Computed values

Calculations on tetragonal MoNa3H8 (I-42m, no. 121) with DFT (r2SCAN) yield a magnetic moment of 0.00 μB per atom.
With DFT-PBEsol, we obtain for triclinic InPtSi4P3 (P1, no. 1) a magnetic moment of 0.00 μB per atom.
With DFT (r2SCAN), we obtain for Fe4NdSb12 skutterudite (remark: 4f moments left out) a magnetic moment of 0.00 μB per atom.
With r2SCAN+rVV10, we obtain for monoclinic CdCa2TeO6 (P21/c, no. 14) a magnetic moment of 0.00 μB per atom.